First-principles data

1. Mo3Au gate electrode on amorphous SiO2: r²SCAN (remark: a learned potential made the glass) effective work function 4.234 eV, work function of the parted electrode 4.382 eV, unrelaxed work of separation 0.632 J/m²
2. crystalline Ta3Zr on amorphous HfSiO4 with 2 O/nm² between them: r²SCAN (remark: a learned potential made the glass; this method failed its lab check) effective work function 3.818 eV
3. NbNi gate electrode on amorphous Al2O3: r²SCAN (remark: a learned potential made the glass; this method failed a lab check: effective work function on HfO₂) effective work function 3.897 eV
4. crystalline HfNbN2 gate electrode on amorphous ZrO2, interfacial oxygen 4.5 nm⁻²: r²SCAN (remark: a learned potential made the glass; this method failed its lab check) effective work function 4.420 eV
5. crystalline Mo3TaN4 gate electrode on amorphous HfO2: r²SCAN (remark: a learned potential made the glass; this method failed its lab check) effective work function 4.017 eV